First-principles data

With DFT-r2SCAN, we obtain for ZrGaGe₂ (Cmcm, #63) a calculated density of 6.96 g/cc, a cohesive energy of 4.52 eV per atom and a DOS at E_F of 0.316 per eV per atom. With DFT-r2SCAN, we obtain for LaLuS₂F₂ (C2/m, #12) a calculated density of 6.454 g/cc, a mean nearest-neighbor separation of 2.464 Å, a unit-cell parameter a of 16.80 Å, a unit cell dimension b of 4.025 Å, a c-axis lattice parameter of 6.928 Å and a lattice parameter β (conventional cell) of 114.0 °. Calculations on ScPt₇Ge₂ (I4/mmm, #139) with DFT-r2SCAN yield a calculated density of 15.89 g/cc, a formation energy with respect to competing phases of 14 meV/atom, a cohesive energy of 5.86 eV per atom and a DOS at E_F of 0.27 per eV per atom. With DFT-r2SCAN, we obtain for CaTi₃O₇ (Pnma, #62) a calculated density of 3.37 g/cc, a formation energy with respect to competing phases of 92 meV/atom and a cohesive energy of 6.57 eV per atom. Calculations on KRbRuO₂Cl₄ (I4̄m2, #119) with DFT-r2SCAN yield a calculated density of 2.966 g/cc, a mean nearest-neighbor separation of 2.386 Å, a unit-cell parameter a of 7.123 Å, a c-axis lattice parameter of 8.816 Å, a mean separation ⟨d⟩ between rubidium and its 12 closest neighbors of 3.431 Å and a mean separation ⟨d⟩ between potassium and its 12 closest neighbors of 3.431 Å. With DFT-HSE06, we obtain for Pb₅Hg₂S₆Se (Imm2, #44) a calculated density of 6.082 g/cc, a mean nearest-neighbor separation of 2.760 Å, a unit-cell parameter a of 4.422 Å, a unit cell dimension b of 4.552 Å, a c-axis lattice parameter of 46.34 Å and a mean bond length between the Pb site and its 4 nearest neighbours of 2.860 Å. Calculations on RaO (P6₃/mmc, #194) with DFT-PBEsol yield a calculated density of 9.170 g/cc, a mean nearest-neighbor separation of 2.801 Å, a unit-cell parameter a of 3.879 Å, a c-axis lattice parameter of 6.728 Å and a minimum distance from Ra to any other atom of 2.801 Å. Calculations on Ta8Si (I4/mmm) with DFT-r2SCAN yield a calculated density of 15.54 g/cc, a mean nearest-neighbor separation of 2.795 Å, a unit-cell parameter a of 9.571 Å, a c-axis lattice parameter of 3.442 Å and a mean bond length between the Ta site and its 12 nearest neighbours of 2.962 Å.